{"compound": "Li7O2", "space_group": "I4/mmm, tetragonal", "method": "r²SCAN", "unit cell volume [Å³]": 264.1, "number of atoms in the cell": 18}
{"compound": "Zr4CoN5", "space_group": "I4/m, tetragonal", "method": "r2SCAN+rVV10", "remark": "not the ground state", "unit cell volume [Å³]": 232.2, "number of formula units Z": 2}
{"compound": "PdSc3O", "space_group": "I4/mcm, tetragonal", "method": "r²SCAN", "conventional cell volume (Z = 4) [Å³]": 327.4, "volume per atom [Å³]": 16.37}
{"compound": "Mn3P4", "space_group": "C2/m, monoclinic", "method": "r²SCAN", "unit cell volume [Å³]": 190.5, "number of atoms in the cell": 14}
{"compound": "GaMn4Ge3", "space_group": "R3, rhombohedral", "method": "MACE-MPA-0 (machine-learned potential)", "unit cell volume (hexagonal axes, 24 atoms) [Å³]": 328.2}
{"compound": "rutile manganese dioxide", "method": "PBEsol", "remark": "not the ground state", "unit-cell volume (Z = 2) [Å³]": 55.08}
{"compound": "InMg2CuTe4", "space_group": "I-42m, tetragonal", "method": "r²SCAN", "unit-cell volume [Å³]": 512.5, "number of formula units Z": 2}
{"compound": "silver metasilicate", "space_group": "P212121, orthorhombic", "method": "r²SCAN", "unit cell volume (24 atoms) [Å³]": 322.3}
{"compound": "β-tantalum oxynitride", "space_group": "P21/c, monoclinic", "method": "optB86b-vdW", "cell volume V (12 atoms) [Å³]": 128.6, "volume per atom [Å³]": 10.72}
{"compound": "B2 GaNi", "space_group": "Pm-3m, cubic", "method": "MACE-MPA-0 (machine-learned potential)", "unit cell volume (2 atoms) [Å³]": 24.84}
{"compound": "Sn6Co4Nd", "space_group": "I-42m, tetragonal", "method": "r2SCAN+rVV10", "unit-cell volume [Å³]": 414.7, "number of formula units Z": 2}
{"compound": "ZrNi5B2", "space_group": "Immm", "method": "r²SCAN", "volume of the conventional unit cell [Å³]": 166.9, "number of formula units Z": 2}